Calculations on HfMn (Pm3̄m) with r²SCAN yield an E above hull of 142 meV/atom, a cohesion energy of 4.80 eV/atom, a Fermi-level density of states of 1.65 per eV per atom, a Sommerfeld parameter γ from the bare DOS at EF of 7.78 mJ/(mol K²), a density ρ of 10.86 g cm⁻³ and a formation energy with SOC of -0.017 eV/atom.

Calculations on Ti2Ag5 (I4/mmm) with r²SCAN yield an E above hull of 4 meV/atom, a cohesion energy of 3.41 eV/atom, a Fermi-level density of states of 0.31 per eV per atom, a Sommerfeld parameter γ from the bare DOS at EF of 5.04 mJ/(mol K²) and a density ρ of 8.77 g cm⁻³.

Calculations on Ca₂MgAu₂Ga₃ (Cm) with r²SCAN yield an E above hull of 55 meV/atom, a cohesion energy of 3.27 eV/atom, a Fermi-level density of states of 0.41 per eV per atom, a Sommerfeld parameter γ from the bare DOS at EF of 7.68 mJ/(mol K²), a density ρ of 7.17 g cm⁻³ and a formation energy with SOC of -0.632 eV/atom.

Calculations on Ba₄CaLa₃Te₈ (R3̄m) with r²SCAN+rVV10 yield an E above hull of 31 meV/atom, a cohesion energy of 4.70 eV/atom, a Fermi-level density of states of 0.42 per eV per atom, a Sommerfeld parameter γ from the bare DOS at EF of 16.0 mJ/(mol K²), a density ρ of 5.61 g cm⁻³ and a formation energy with SOC of -1.952 eV/atom.

With r²SCAN, we obtain for CaIrAl (Pnma) an E above hull of 23 meV/atom, a cohesion energy of 4.99 eV/atom, a Fermi-level density of states of 0.41 per eV per atom, a Sommerfeld parameter γ from the bare DOS at EF of 2.88 mJ/(mol K²), a density ρ of 7.46 g cm⁻³ and a formation energy with SOC of -0.701 eV/atom.

Calculations on LiPa₄O₁₀ (I4/m) with r²SCAN yield an E above hull of 0.0 meV/atom, a cohesion energy of 7.44 eV/atom, a Fermi-level density of states of 0.41 per eV per atom, a Sommerfeld parameter γ from the bare DOS at EF of 14.4 mJ/(mol K²), a density ρ of 9.39 g cm⁻³ and a formation energy with SOC of -3.766 eV/atom.

With r²SCAN, we obtain for Ca2Pt2InSn3 (Cm) an E above hull of 1 meV/atom, a cohesion energy of 4.26 eV/atom, a Fermi-level density of states of 0.33 per eV per atom, a Sommerfeld parameter γ from the bare DOS at EF of 6.16 mJ/(mol K²), a density ρ of 8.58 g cm⁻³ and a formation energy with SOC of -0.780 eV/atom.

Calculations on Ba₂IrGa (R3m) with r²SCAN+rVV10 yield an E above hull of 0.0 meV/atom, a cohesion energy of 4.20 eV/atom, a Fermi-level density of states of 0.92 per eV per atom, a Sommerfeld parameter γ from the bare DOS at EF of 8.64 mJ/(mol K²), a density ρ of 6.15 g cm⁻³ and a formation energy with SOC of -0.420 eV/atom.

Calculations on Mn6CN (R-3) with r²SCAN yield an E above hull of 57 meV/atom, a cohesion energy of 4.15 eV/atom, a Fermi-level density of states of 0.72 per eV per atom, a Sommerfeld parameter γ from the bare DOS at EF of 13.68 mJ/(mol K²) and a density ρ of 6.21 g cm⁻³.

Calculations on HfNiPt (P4/nmm) with r²SCAN yield an E above hull of 83 meV/atom, a cohesion energy of 6.39 eV/atom, a Fermi-level density of states of 0.37 per eV per atom, a Sommerfeld parameter γ from the bare DOS at EF of 2.61 mJ/(mol K²), a density ρ of 14.91 g cm⁻³ and a formation energy with SOC of -0.824 eV/atom.

With r²SCAN, we obtain for Y₃AuC (Pnma) an E above hull of 21 meV/atom, a cohesion energy of 5.30 eV/atom, a Fermi-level density of states of 0.75 per eV per atom, a Sommerfeld parameter γ from the bare DOS at EF of 8.90 mJ/(mol K²), a density ρ of 6.93 g cm⁻³ and a formation energy with SOC of -0.632 eV/atom.

Calculations on PtCu₆Ga₂ (C2/c) with r²SCAN yield an E above hull of 68 meV/atom, a cohesion energy of 4.00 eV/atom, a Fermi-level density of states of 0.30 per eV per atom, a Sommerfeld parameter γ from the bare DOS at EF of 6.30 mJ/(mol K²), a density ρ of 10.35 g cm⁻³ and a formation energy with SOC of -0.137 eV/atom.

Calculations on Ca₂EuCu₂O₄Cl₂ (I4/mmm) with r²SCAN yield an E above hull of 28 meV/atom, a cohesion energy of 4.80 eV/atom, a Fermi-level density of states of 0.59 per eV per atom, a Sommerfeld parameter γ from the bare DOS at EF of 15.2 mJ/(mol K²) and a density ρ of 5.06 g cm⁻³.

Calculations on RaAgF6 (R-3m) with r²SCAN yield an E above hull of 0.0 meV/atom, a cohesion energy of 3.42 eV/atom, a Fermi-level density of states of 0.54 per eV per atom, a Sommerfeld parameter γ from the bare DOS at EF of 10.24 mJ/(mol K²), a density ρ of 5.95 g cm⁻³ and a formation energy with SOC of -2.222 eV/atom.

With r²SCAN, we obtain for Cu₇Ag (I4/mmm) an E above hull of 55 meV/atom, a cohesion energy of 3.71 eV/atom, a Fermi-level density of states of 0.27 per eV per atom, a Sommerfeld parameter γ from the bare DOS at EF of 5.12 mJ/(mol K²) and a density ρ of 9.41 g cm⁻³.

With r²SCAN, we obtain for YNi₆Si₄ (P6̄m2) an E above hull of 4 meV/atom, a cohesion energy of 5.29 eV/atom, a Fermi-level density of states of 0.50 per eV per atom, a Sommerfeld parameter γ from the bare DOS at EF of 12.9 mJ/(mol K²) and a density ρ of 6.72 g cm⁻³.

With r²SCAN+rVV10, we obtain for PrPmIn₂Te₄ (P2/m) (remark: 4f levels left out) an E above hull of 44 meV/atom, a Fermi-level density of states of 0.03 per eV per atom, a Sommerfeld parameter γ from the bare DOS at EF of 0.48 mJ/(mol K²), a density ρ of 6.11 g cm⁻³ and a formation energy with SOC of -1.141 eV/atom.

With r²SCAN+rVV10, we obtain for Y₃AlC₃ (Pmma) an E above hull of 0.0 meV/atom, a cohesion energy of 6.23 eV/atom, a Fermi-level density of states of 0.29 per eV per atom, a Sommerfeld parameter γ from the bare DOS at EF of 4.69 mJ/(mol K²) and a density ρ of 4.39 g cm⁻³.

With r²SCAN, we obtain for Y₂CoRu₃Si₄ (P4̄m2) an E above hull of 14 meV/atom, a cohesion energy of 5.96 eV/atom, a Fermi-level density of states of 0.44 per eV per atom, a Sommerfeld parameter γ from the bare DOS at EF of 10.3 mJ/(mol K²) and a density ρ of 6.74 g cm⁻³.

Calculations on La₃Ag₂Zn₇ (R3̄m) with r²SCAN yield an E above hull of 54 meV/atom, a cohesion energy of 2.62 eV/atom, a Fermi-level density of states of 0.56 per eV per atom, a Sommerfeld parameter γ from the bare DOS at EF of 15.7 mJ/(mol K²) and a density ρ of 7.52 g cm⁻³.

Calculations on B2 YbZn (Pm3̄m) with r²SCAN yield an E above hull of 0.0 meV/atom, a cohesion energy of 2.11 eV/atom, a Fermi-level density of states of 0.87 per eV per atom, a Sommerfeld parameter γ from the bare DOS at EF of 4.10 mJ/(mol K²), a density ρ of 8.89 g cm⁻³ and a formation energy with SOC of -0.384 eV/atom.

Calculations on CaAu4Si (Cmcm) with r²SCAN yield an E above hull of 81 meV/atom, a cohesion energy of 3.79 eV/atom, a Fermi-level density of states of 0.36 per eV per atom, a Sommerfeld parameter γ from the bare DOS at EF of 5.04 mJ/(mol K²), a density ρ of 12.4 g cm⁻³ and a formation energy with SOC of -0.396 eV/atom.

With r²SCAN, we obtain for ScFeGe (P6̄2m) an E above hull of 23 meV/atom, a cohesion energy of 4.76 eV/atom, a Fermi-level density of states of 0.24 per eV per atom, a Sommerfeld parameter γ from the bare DOS at EF of 1.71 mJ/(mol K²) and a density ρ of 5.87 g cm⁻³.

With r²SCAN+rVV10, we obtain for Ca₂CuSb₂ (Cmc2₁) an E above hull of 96 meV/atom, a cohesion energy of 3.64 eV/atom, a Fermi-level density of states of 0.51 per eV per atom, a Sommerfeld parameter γ from the bare DOS at EF of 6.00 mJ/(mol K²), a density ρ of 4.83 g cm⁻³ and a formation energy with SOC of -0.815 eV/atom.

Calculations on Rh2SnAs (P21/c) with r²SCAN yield an E above hull of 0.0 meV/atom, a cohesion energy of 4.83 eV/atom, a Fermi-level density of states of 0.18 per eV per atom, a Sommerfeld parameter γ from the bare DOS at EF of 1.72 mJ/(mol K²), a density ρ of 9.83 g cm⁻³ and a formation energy with SOC of -0.575 eV/atom.

Calculations on CaRh₂PdC (P4/mmm) with r²SCAN yield an E above hull of 50 meV/atom, a cohesion energy of 5.24 eV/atom, a Fermi-level density of states of 0.18 per eV per atom, a Sommerfeld parameter γ from the bare DOS at EF of 2.10 mJ/(mol K²) and a density ρ of 8.36 g cm⁻³.

With r²SCAN, we obtain for CaAuSn (F4̄3m) an E above hull of 90 meV/atom, a cohesion energy of 3.63 eV/atom, a Fermi-level density of states of 0.69 per eV per atom, a Sommerfeld parameter γ from the bare DOS at EF of 4.89 mJ/(mol K²), a density ρ of 7.56 g cm⁻³ and a formation energy with SOC of -0.726 eV/atom.

With r²SCAN, we obtain for ScRh₂Sn (Fm3̄m) an E above hull of 20 meV/atom, a cohesion energy of 5.46 eV/atom, a Fermi-level density of states of 0.49 per eV per atom, a Sommerfeld parameter γ from the bare DOS at EF of 4.64 mJ/(mol K²), a density ρ of 9.33 g cm⁻³ and a formation energy with SOC of -0.917 eV/atom.

With r²SCAN, we obtain for Sr₂Cu₄Ga₃Ge (P4̄m2) an E above hull of 77 meV/atom, a cohesion energy of 3.47 eV/atom, a Fermi-level density of states of 0.41 per eV per atom, a Sommerfeld parameter γ from the bare DOS at EF of 9.6 mJ/(mol K²) and a density ρ of 6.31 g cm⁻³.

With r²SCAN, we obtain for AuTi₅N₄ (R3̄m) an E above hull of 30 meV/atom, a cohesion energy of 6.25 eV/atom, a Fermi-level density of states of 0.61 per eV per atom, a Sommerfeld parameter γ from the bare DOS at EF of 14.5 mJ/(mol K²), a density ρ of 7.41 g cm⁻³ and a formation energy with SOC of -1.652 eV/atom.

With r²SCAN, we obtain for MnNiRh₃ (Pnma) an E above hull of 43 meV/atom, a cohesion energy of 4.98 eV/atom, a Fermi-level density of states of 1.07 per eV per atom, a Sommerfeld parameter γ from the bare DOS at EF of 12.65 mJ/(mol K²) and a density ρ of 10.7 g cm⁻³.

Calculations on ScCoSb (P6₃mc) with r²SCAN yield an E above hull of 120 meV/atom, a cohesion energy of 4.39 eV/atom, a Fermi-level density of states of 0.41 per eV per atom, a Sommerfeld parameter γ from the bare DOS at EF of 2.88 mJ/(mol K²), a density ρ of 6.87 g cm⁻³ and a formation energy with SOC of -0.625 eV/atom.